At the r2SCAN level, AuAgPt [No. 12] shows a width of hyperbolic range of 0.00 eV and a mean interband ε2 from 800 to 2500 nm of 31.
At the r2SCAN level, SrGe₅ [No. 74] shows a colour CIELAB (L*) of 83, a colour CIELAB (a*) of 0.00, a colour CIELAB (b*) of 0.00 and a colour CIELAB (C*) of 0.00.